Ca2HfTiO6 [I4/m], under 1.5 GPa pressure; G0W0+BSE; ground-state direct-exciton binding energy: 0.542 eV; spectral position of the lowest-energy bright exciton: 4.567 eV; BSE refractive index at 589 nm: 2.238
MgCN2 (magnesium carbodiimide) [R-3m]; G0W0+BSE; ground-state direct-exciton binding energy: 1.426 eV; BSE refractive index at 589 nm: 1.891
BS (boron monosulfide) [Fmm2], using the BSe cell parameters; HSE06+BSE; ground-state direct-exciton binding energy: 0.427 eV; spectral position of the lowest-energy bright exciton: 3.097 eV; E_onset (α = 10 μm⁻¹): 2.963 eV; optical reflectivity at a wavelength of 589 nm: 20.17 %; refractive index at 589 nm: 2.631
Sr2MoO5 [C2]; HSE06+BSE; ground-state direct-exciton binding energy: 2.082 eV; spectral position of the lowest-energy bright exciton: 2.952 eV
Y2CN2O2 [P6_3/mmc], +2.25% strain applied along the [0001] axis; HSE06+BSE; ground-state direct-exciton binding energy: 0.748 eV; BSE refractive index at 589 nm: 2.051
SbGaCl6 [R-3]; HSE06+BSE; ground-state direct-exciton binding energy: 0.456 eV; spectral position of the lowest-energy bright exciton: 2.713 eV; BSE refractive index at 589 nm: 2.539
Cs3AsO4 (caesium arsenate) [Imm2]; HSE06+BSE; ground-state direct-exciton binding energy: 1.080 eV; BSE refractive index at 589 nm: 1.760
SrCdH2O2F2 [Pm]; HSE06+BSE; ground-state direct-exciton binding energy: 1.130 eV; spectral position of the lowest-energy bright exciton: 3.825 eV; BSE refractive index at 589 nm: 1.670
Mg2YSbO6 [R3], using the Mg2YBiO6 cell parameters; HSE06+BSE; ground-state direct-exciton binding energy: 0.947 eV; spectral position of the lowest-energy bright exciton: 4.508 eV; BSE refractive index at 589 nm: 1.928
cubic YOH [F-43m]; HSE06+BSE; ground-state direct-exciton binding energy: 0.455 eV; spectral position of the lowest-energy bright exciton: 5.024 eV; BSE refractive index at 589 nm: 2.312
LiNbO3-type lithium metatantalate; HSE06+BSE; ground-state direct-exciton binding energy: 0.546 eV; BSE refractive index at 589 nm: 2.295 [expt.: refractive index = 2.176 (single crystal, n0)]
moganite (silicon(IV) oxide) [C2/c], +1.5% strain applied along the [100] axis; HSE06+BSE; ground-state direct-exciton binding energy: 1.128 eV; BSE refractive index at 589 nm: 1.598 [expt.: unstrained SiO2 (quartz, P3121): refractive index = 1.54 (natural); unstrained SiO2 (α-quartz, P3121): exciton binding energy = 0.6 eV (single crystal, approximate, absorption edge minus first exciton peak)]
KMg2F5 [Immm]; HSE06+BSE; ground-state direct-exciton binding energy: 1.473 eV; spectral position of the lowest-energy bright exciton: 7.384 eV; BSE refractive index at 589 nm: 1.448
LaHCl2 [R3m]; HSE06+BSE (remark: doubtful); ground-state direct-exciton binding energy: 1.477 eV; spectral position of the lowest-energy bright exciton: 4.439 eV; BSE refractive index at 589 nm: 2.045
YF3 (yttrium(III) fluoride) [Pmmn]; HSE06+BSE; ground-state direct-exciton binding energy: 1.311 eV; spectral position of the lowest-energy bright exciton: 7.926 eV; BSE refractive index at 589 nm: 1.673 [expt.: YF3 (Pnma): refractive index = 1.46 (at 2500 nm)]
SrZrO3 [Pnma]; HSE06+BSE; ground-state direct-exciton binding energy: 0.633 eV; BSE refractive index at 589 nm: 2.101
orthorhombic barium difluoride; HSE06+BSE; ground-state direct-exciton binding energy: 1.282 eV; spectral position of the lowest-energy bright exciton: 7.865 eV; BSE refractive index at 589 nm: 1.638 [expt.: refractive index = 1.518 (at 589 nm, 9-coordinate polymorph)]
YHBrI [P6_3mc], +2% strain applied along the [0001] axis; HSE06+BSE; ground-state direct-exciton binding energy: 0.456 eV; BSE refractive index at 589 nm: 2.438
bcc SF6 [Im-3m]; G0W0+BSE; ground-state direct-exciton binding energy: 4.785 eV; spectral position of the lowest-energy bright exciton: 10.32 eV; BSE refractive index at 589 nm: 1.319
Si2CN4 [Aea2]; HSE06+BSE; ground-state direct-exciton binding energy: 1.423 eV; BSE refractive index at 589 nm: 1.880
Xe (xenon) [Im-3m]; HSE06+BSE; ground-state direct-exciton binding energy: 1.585 eV; spectral position of the lowest-energy bright exciton: 5.793 eV; BSE refractive index at 589 nm: 1.596 [expt.: Xe (solid, Fm-3m): exciton binding energy = 1 eV (Γ(3/2) exciton series, VUV absorption exciton series), refractive index = 1.49 (40 K)]
Ca3MgMo4O16 [C2]; HSE06+BSE; ground-state direct-exciton binding energy: 1.338 eV; spectral position of the lowest-energy bright exciton: 3.329 eV; BSE refractive index at 589 nm: 2.251
BaLa2SnO6 [R3]; HSE06+BSE (remark: doubtful); ground-state direct-exciton binding energy: 0.491 eV; BSE refractive index at 589 nm: 2.078
Pb2Si3O8 [C2/m]; HSE06+BSE; ground-state direct-exciton binding energy: 0.675 eV; spectral position of the lowest-energy bright exciton: 4.143 eV; BSE refractive index at 589 nm: 2.046
cubic zinc dioxide; HSE06+BSE; ground-state direct-exciton binding energy: 1.239 eV; spectral position of the lowest-energy bright exciton: 3.346 eV; BSE refractive index at 589 nm: 1.927
ScGaZnO4 [R3m]; HSE06+BSE; ground-state direct-exciton binding energy: 0.441 eV; spectral position of the lowest-energy bright exciton: 3.774 eV; BSE refractive index at 589 nm: 2.014
C5H10N2S2 [C2/c]; HSE06+BSE; ground-state direct-exciton binding energy: 1.785 eV; BSE refractive index at 589 nm: 1.873
GeSe2O6 [P2_1/c], +1% (100) biaxial strain, out-of-plane dimension fixed; HSE06+BSE; ground-state direct-exciton binding energy: 0.826 eV; spectral position of the lowest-energy bright exciton: 4.997 eV; BSE refractive index at 589 nm: 1.951
LaYCN2O2 [P3m1], under 20 GPa pressure; G0W0+BSE (remark: doubtful); ground-state direct-exciton binding energy: 0.724 eV; BSE refractive index at 589 nm: 2.153
Mg2SiO4 (dimagnesium silicate) [Fd-3m], +1.5% strain applied along the [111] axis; HSE06+BSE; ground-state direct-exciton binding energy: 0.615 eV; BSE refractive index at 589 nm: 1.745 [expt.: unstrained Mg2SiO4 (forsterite): refractive index = 1.67 (at 589 nm, single value for birefringent crystal)]
BCl [P4_2/nmc], under 2 GPa pressure; HSE06+BSE; ground-state direct-exciton binding energy: 1.958 eV; spectral position of the lowest-energy bright exciton: 3.388 eV
LiZnPO4 (lithium zinc orthophosphate) [I-4], -0.5% strain applied along the [100] axis; HSE06+BSE; ground-state direct-exciton binding energy: 1.257 eV; spectral position of the lowest-energy bright exciton: 5.891 eV; BSE refractive index at 589 nm: 1.696